First-principles data

When Bi$_{2}$CaCl$_{2}$ in #164 is calculated with r²SCAN+rVV10, the unit-cell volume (15 atoms) is 466.8 Å³. When Sr3CaMn2O8 in P4mm is calculated with r²SCAN+U, the unit cell volume is 174.9 Å³, the number of formula units Z is 1 and the volume per atom is 12.49 Å³. When Ca$_{3}$Se$_{2}$S in #164 is calculated with r²SCAN+rVV10, the cell volume is 148.6 Å³, the number of atoms in the cell is 6 and the volume per atom is 24.77 Å³. We ran r2SCAN on Ag$_{5}$YBa$_{2}$S$_{6}$ in #12 and found that its unit cell volume is 652.1 Å³ and its number of formula units Z is 2. When Cr$_{3}$LiO$_{2}$F$_{6}$ in #14 is calculated with PBE+U, the unit cell volume is 263.5 Å³ and the number of atoms in the cell is 24. We ran r²SCAN+rVV10 on K2AgP in Cmcm and found that its volume of the conventional unit cell is 438.6 Å³ and its number of formula units Z is 4. When calcium peroxide (CaO$_{2}$) in #15 is calculated with PBEsol, the conventional cell volume (12 atoms) is 146.0 Å³. When B2 FeCo in #221 is calculated with r2SCAN, the conventional cell volume (2 atoms) is 22.83 Å³ and the volume per atom is 11.42 Å³. We ran rev-vdW-DF2 on SnGeSb$_{4}$Te$_{8}$ in #12 and found that its unit-cell volume (28 atoms) is 891.9 Å³. We ran r2SCAN on K$_{2}$S$_{2}$O$_{5}$ in #11 and found that its unit cell volume (18 atoms) is 315.9 Å³. We ran PBE+SOC on Pb$_{3}$La in #221 and found that its volume of the unit cell is 123.5 Å³ and its number of atoms in the cell is 4. When Ti$_{2}$LiO$_{4}$ spinel is calculated with PBEsol, the conventional cell volume (56 atoms) is 589.0 Å³ and the volume per atom is 10.52 Å³. When In3AlTe4 in Cmcm is calculated with PBE, the cell volume V (32 atoms) is 1065 Å³. When Al$_{8}$Mn$_{2}$Li in #14 is calculated with r2SCAN, the volume of the conventional unit cell is 344.7 Å³, the number of formula units Z is 2 and the volume per atom is 15.67 Å³. When TiGaIn$_{2}$Br$_{6}$ in #2 is calculated with r²SCAN+U+rVV10, the unit cell volume is 313.5 Å³, the number of atoms in the cell is 10 and the volume per atom is 31.35 Å³. When zincblende gallium bismuthide is calculated with PET-MAD-S 1.6 (machine-learned potential), the unit-cell volume is 256.9 Å³, the number of atoms in the cell is 8 and the volume per atom is 32.11 Å³. When AgSn4 in P4/nbm is calculated with r2SCAN, the cell volume is 258.6 Å³, the number of atoms in the cell is 10 and the volume per atom is 25.86 Å³. We ran PET-OMAD-S (machine-learned potential) on Sc3Rh2Au in P-3m1 and found that its unit cell volume is 102.2 Å³ and its number of atoms in the cell is 6. We ran r²SCAN+rVV10 on Al$_{2}$MgTe$_{2}$S$_{2}$ in #166 and found that its unit cell volume (hexagonal axes) is 547.5 Å³ and its number of formula units Z is 3. We ran CHGNet 0.3.0 (machine-learned potential) on C11b AlCr$_{2}$ and found that its cell volume V (6 atoms) is 75.53 Å³. We ran PET-MAD-S 1.6+D3(BJ) (machine-learned potential) on MoBr$_{6}$ in #162 and found that its cell volume V is 200.7 Å³ and its number of formula units Z is 1. We ran r2SCAN on LiCe2GaS5 in Cmc21 and found that its cell volume V is 758.5 Å³ and its number of atoms in the cell is 36. When Sr2TiGeO6 in Fm-3m is calculated with r²SCAN+rVV10, the unit cell volume is 453.6 Å³ and the number of atoms in the cell is 40. When Zr$_{2}$NbO$_{6}$ in #139 is calculated with SevenNet-l3i5 (machine-learned potential), the unit cell volume (18 atoms) is 201.2 Å³.